{"compound": "Ru4CrTa5", "space_group": "P4/mmm", "method": "r2SCAN meta-GGA", "remark": "metallic, and in good metals electrons carry most of the heat", "bulk modulus divided by modulus of rigidity": 2.61, "P-wave velocity VP [km s⁻¹]": 5.17, "S-wave velocity VS [km s⁻¹]": 2.60, "Debye-averaged speed of sound [km s⁻¹]": 2.92, "Debye characteristic temperature [K]": 348, "amorphous limit of the lattice thermal conductivity [W/m·K]": 0.93}
{"compound": "Ti4MoCu3", "space_group": "P4/mmm", "method": "HSE12s", "net magnetic moment μ [μB/atom]": 0.4}
{"compound": "In2TeSe", "space_group": "P-6m2", "method": "r²SCAN+rVV10", "mean atomic volume [A^3/atom]": 32}
{"compound": "AgCuGa2O4", "space_group": "P-6m2", "system": "holes", "method": "HSE06 + spin-orbit coupling", "Seebeck coefficient at 300 K and a carrier concentration of 1e+18 cm⁻³ [uV/K]": 734, "Seebeck coefficient at 300 K and a carrier concentration of 1e+19 cm⁻³ [uV/K]": 536, "Seebeck coefficient at 300 K and a carrier concentration of 1e+20 cm⁻³ [uV/K]": 340, "Seebeck coefficient at 300 K and a carrier concentration of 1e+21 cm⁻³ [uV/K]": 158}
{"compound": "Ni5CoO8", "space_group": "F-43m", "method": "DFT (PBEsol)", "remark": "doubtful", "D(E) averaged from about 0.4 eV below to about 0.4 eV above EF [states/eV per atom]": 0.472, "spin polarization near the Fermi level [%]": -77.11, "largest local spin magnetic moment μ_spin [Bohr magnetons]": 2.234}
{"compound": "MoY2O6", "space_group": "I41/acd", "method": "r2SCAN meta-GGA", "static relative permittivity": 16}
{"compound": "GaBa2TeS5", "space_group": "Cmc21", "method": "r²SCAN+rVV10", "Vzz(Ga) [×10²¹ V/m²]": -6.27, "quadrupole asymmetry parameter for gallium": 0.08, "magnitude of the Ga quadrupole coupling constant [MHz]": 25.9, "max. NQR freq. (Ga) [MHz]": 13.0, "Vzz(Te) [×10²¹ V/m²]": -59.6, "quadrupole asymmetry parameter for tellurium": 0.22}
{"compound": "melilite-type CoCa2Si2O7", "method": "r²SCAN+U", "conduction-band effective mass [m₀]": 0.50}